First-principles data

formula & symmetry & case & theory & result \\
\hline
orthorhombic RbMgAuTe2 & #67 & - & r²SCAN+rVV10 & formation energy -0.85 eV per atom \\
rhombohedral NaZn3V4O12 & #148 & - & Meep, on r²SCAN+U with the gap of HSE06 & wire-grid extinction ratio at 365 nm 7.5 dB; wire-grid transmittance at 365 nm 84 % \\
orthorhombic CsYAuTe3 & #63 & - & r²SCAN+rVV10 & colour CIELAB (L*) 52; colour CIELAB (a*) -2; colour CIELAB (b*) -13; colour CIELAB (C*) 13 \\
orthorhombic MgZnO2 & #26 & Zn 2p, reference: zinc, in space group 194 & r²SCAN & binding energy from the valence band top 1019.53 eV; binding energy shift -2.27 eV; initial state part of the shift -4.52 eV; screening part of the shift 2.25 eV \\
half-Heusler LiGaSi & - & - & LDA & calculated gap between filled and empty levels 0.126 eV \\
SiO2(101) (P41212)/CaF2(111) heterojunction & - & - & r²SCAN+rVV10 with HSE06 band edges & valence offset (film less substrate) 0.561 eV; conduction offset (film less substrate) -1.38 eV \\
tetragonal LaScSe2 & #123 & - & HSE06 & volume 24.8 Å³ per atom \\
hexagonal ScMgZn & #194 & - & r²SCAN & bulk modulus 65 GPa \\
AgIrF5 & C2/c & - & r²SCAN and HSE06 & static dielectric constant 5.0 \\
cubic Hf6GaSn & #200 & - & r²SCAN & bulk modulus 116 GPa \\
rhombohedral Ag6RhBr12 & #148 & - & r²SCAN+rVV10 & plasma frequency 1.07 eV; rms Fermi velocity 1.57 ×10⁵ m/s; resistivity times mean free path 72.8 ×10⁻¹⁶ Ω m²; lowest plasma frequency 0.47 eV; highest plasma frequency 1.27 eV; resistivity times mean free path along best axis 53.0 ×10⁻¹⁶ Ω m² \\
Ru2TiSi & Fm-3m & (100) surface, ending in half a plane of Ru over TiSi & r²SCAN & tensile surface stress averaged over directions 3.6 N/m \\
NaSrInCl6 & P-31c & - & r²SCAN+rVV10 shifted to the HSE06 gap & refractive index at long wavelengths 1.71; electronic permittivity 2.91; refractive index at 589 nm 1.73; birefringence at long wavelengths 0.016; birefringence at 589 nm 0.017; Abbe number 39 \\
orthorhombic CaMg6Ga & #38 & - & r²SCAN & mean Bader charge (Ca) 1.19 e; mean Bader charge (Ga) -2.58 e \\
EuTaO4 & C2/c & - & r²SCAN & bulk modulus 149 GPa \\
tetragonal Sr3Lu2O5Br2 & #139 & - & r²SCAN & energy above hull 55 meV/atom; cohesive energy 5.76 eV/atom; density 6.18 g/cm³ \\